First-principles data

We ran r²SCAN+D3(BJ) on monoclinic TiVPtS$_6$ [Cm] and found that its volume of the conventional unit cell is 335.2 Å³ and its number of atoms in the cell is 18.
When 6R-CaSi2 [R-3m] is calculated with DFT-r2SCAN, the cell volume V (hexagonal axes) is 393.7 Å³ and the number of atoms in the cell is 18.
We ran DFT-PBEsol on Ba3CaTe2Se2 [Cmmm] and found that its volume of the unit cell is 580.7 Å³ and its number of atoms in the cell is 16.
When rhombohedral Cd$_5$S$_3$SeTe [R3m] is calculated with r²SCANh, the unit cell volume (hexagonal axes) is 832.1 Å³ and the number of atoms in the cell is 30.
We ran DFT-PBEsol on tetragonal Ca$_3$Hf$_3$Si$_2$C$_2$ [P$\bar{4}$m2] and found that its cell volume (Z = 1) is 189.1 Å³.
When rhombohedral MgBe$_4$Au$_3$ [R3] is calculated with DFT-PBE, the volume of the unit cell (hexagonal axes, 24 atoms) is 318.3 Å³.
We ran PBE+D3 on LiCl [P63mc] and found that its unit cell volume is 80.87 Å³ and its number of formula units Z is 2.
We ran rVV10 on Al3As3Si3Se2S [P31m] and found that its conventional cell volume (12 atoms) is 289.9 Å³.